Computed values

When Li₄PdPt₃H₄ (P4/mmm) is calculated with DFT (r2SCAN), the plasma energy in r2SCAN is 7.69 eV, the resistivity at 300 K of a square wire 8 nm wide in r2SCAN is 5.7 μΩ cm, the phonon-limited resistivity at 77 K by Ziman's formula in r2SCAN is 0.48 μΩ cm, the rise of the phonon-limited resistivity with temperature at 300 K in r2SCAN is 0.513 % per K, the Drude lifetime of the electrons at 300 K in r2SCAN is 23.3 fs and the ratio of the highest to the lowest resistivity by direction is 1.91.

We ran r2SCAN+rVV10 on antiperovskite La₃SnC and found that its density is 6.46 g/cm³, its cohesive energy is 5.40 eV/atom and its states at Fermi level is 0.48 per eV per atom.

We ran DFT (PBE) on LaCo₂Ni₃ (P6/mmm) and found that its magnetic moment is 0.63 μB/atom.

We ran DFT (r2SCAN) on TlHfS2 (P63/mmc) and found that its volume is 25.0 Å³/atom.

We ran PBEsol with the coupling to phonons on CaRh₂Ge₂ (I4/mmm) and found that its Sommerfeld coefficient γ is 4.12 mJ/(mol K²).

We ran r2SCAN+rVV10 on Hg₃Te₂I₂ (I2₁3) and found that its formation energy is -0.29 eV/atom.

We ran PBE+D2 on ordered Si₀.₅Ge₀.₅ (P3̄m1) (remark: doubtful: the gap is so narrow that the bands may be crossed or inverted) and found that its calculated band gap is 0.14 eV. Experimentally, Si0.5Ge0.5 (alloy, amorphous) has an optical gap of 1.43 eV (film, hydrogenated a-Si,Ge:H, about 50 at.% Ge, magnetron sputtered, Tauc plot).

When Tb₂NiN₂ (I4/mmm) is calculated with DFT (r2SCAN) (remark: 4f moments left out), the magnetic moment is 0.00 μB/atom.

We ran r2SCAN+D4 on Lu₂CI₂ (R3̄m) and found that its formation energy is -1.17 eV/atom.

When SrPd₅ (P6/mmm) is calculated with DFT (PBE), the density of states within about 0.2 eV of the Fermi level is 0.971 states/eV per atom.

When Mg₃FeSi₂O₈ (Pmc2₁) is calculated with DFT (r2SCAN), the volume is 10.4 Å³/atom.

When MnNiP (P4/nmm) is calculated with r2SCAN+rVV10, the largest atomic moment is 3.34 μB, the magnetisation is 0.00 T, the size of the spin polarisation at Fermi level is 0.0 % and the lead of parallel spins over the best other order is -191 meV per magnetic atom.

When SbSeBr (Pnma) is calculated with the Wannier-Mott model (on r2SCAN's masses and permittivity), the radius of the exciton by the Wannier-Mott model is 10.4 Å and the binding energy of the exciton by the Wannier-Mott model is 0.086 eV.

When CaPdAs (P6₃/mmc) is calculated with DFT (r2SCAN), the volume is 21.4 Å³/atom.

When HgI2 (P-3m1) is calculated with hybrid DFT (HSE06), the calculated least direct gap is 2.40 eV. In experiments on HgI2 (red tetragonal, P42/nmc), the band gap is 2.1 eV (300 K).

We ran WC on epsilon-TaN (P6̄2m) and found that its calculated band gap is 0.00 eV. In the lab, it shows a band gap of 0 eV (ε, hexagonal, a metal, no gap).